Computed values

According to DFT (r2SCAN), CeEr₃S₆ (P2₁/m) (T = 300 K) has a median mean free path of heat carriers of 39 nm, a median vg (heat carriers) of 2.2 km s⁻¹ and a median relaxation time τ of the heat carriers of 18 ps.
At the DFT (r2SCAN) level, WRu₇ (P6̄m2) (T = 300 K) shows a median mean free path of heat carriers of 30 nm, a median vg (heat carriers) of 2.3 km s⁻¹ and a median relaxation time τ of the heat carriers of 15 ps.
At the r²SCAN+rVV10 level, ZnIn₂Se₄ (P4̄2m) (T = 300 K) shows a median mean free path of heat carriers of 62 nm, a median vg (heat carriers) of 1.7 km s⁻¹ and a median relaxation time τ of the heat carriers of 30 ps.
At the DFT (r2SCAN) level, ordered Sr₀.₅Ca₀.₅F (R3̄m) (T = 300 K) shows a median mean free path of heat carriers of 24 nm, a median vg (heat carriers) of 2.6 km s⁻¹ and a median relaxation time τ of the heat carriers of 8.9 ps.
At the DFT (r2SCAN) level, Sr2CuZnO2Se2 (P3m1) (at 300 K) shows a median mean free path of heat carriers of 18 nm, a median vg (heat carriers) of 1.9 km s⁻¹ and a median relaxation time τ of the heat carriers of 8.9 ps.
At the r²SCAN+rVV10 level, AgInTe₂ (I4̄2d) (T = 300 K) shows a median mean free path of heat carriers of 91 nm, a median vg (heat carriers) of 1.5 km s⁻¹ and a median relaxation time τ of the heat carriers of 66 ps.
At the r²SCAN+rVV10 level, Tb₆OsI₁₀ (P1̄) (T = 600 K) shows a median mean free path of heat carriers of 15 nm, a median vg (heat carriers) of 1.3 km s⁻¹ and a median relaxation time τ of the heat carriers of 10 ps.
According to DFT (r2SCAN), Sc₄OsCl₄ (C2/c) (T = 600 K) has a median mean free path of heat carriers of 11 nm, a median vg (heat carriers) of 2.6 km s⁻¹ and a median relaxation time τ of the heat carriers of 3.7 ps.
According to DFT (r2SCAN), scheelite-type LaAsO₄ (T = 300 K) has a median mean free path of heat carriers of 31 nm, a median vg (heat carriers) of 2.8 km s⁻¹ and a median relaxation time τ of the heat carriers of 8.7 ps.
According to DFT (r2SCAN), Ca₇H₁₂Cl₂ (P6̄) (T = 300 K) has a median mean free path of heat carriers of 26 nm, a median vg (heat carriers) of 3.4 km s⁻¹ and a median relaxation time τ of the heat carriers of 8.4 ps.
At the DFT (r2SCAN) level, BaBiRuO₆ (P312) (T = 300 K) shows a median mean free path of heat carriers of 21 nm, a median vg (heat carriers) of 2.1 km s⁻¹ and a median relaxation time τ of the heat carriers of 11 ps.
At the DFT (r2SCAN) level, orthorhombic SmAlO₃ (T = 600 K) shows a median mean free path of heat carriers of 15 nm, a median vg (heat carriers) of 3.3 km s⁻¹ and a median relaxation time τ of the heat carriers of 5.1 ps.